compound & symmetry & functional & result \\
\hline
Cs3AlO3 & C2/m & DFT-r2SCAN & unit cell volume (28 atoms) 638.4 Å³ \\
hexagonal La3Ir2PtSn3 & P-62m & PET-OMAD-S (machine-learned potential) & unit cell volume 204.0 Å³; number of atoms in the cell 9 \\
NpOI & P4/nmm & rVV10 & unit cell volume 149.9 Å³; number of atoms in the cell 6 \\
Y2ZnSe4 & Fd-3m & DFT-PBE & unit cell volume 1527 Å³; number of atoms in the cell 56 \\
trigonal B2NP & P3m1 & DFT-PBEsol & unit cell volume 34.77 Å³; number of formula units Z 1 \\
YbHfIr2 & P4/mmm & DFT-r2SCAN & unit cell volume 73.28 Å³; number of formula units Z 1; volume per atom 18.32 Å³ \\
tetragonal Ca2Sc2CSb2 & I4/mmm & r2SCAN+rVV10 & unit cell volume (Z = 2) 325.5 Å³ \\
rhombohedral BaPdAuIn & R3m & DFT-r2SCAN & unit cell volume (hexagonal axes, Z = 3) 322.9 Å³ \\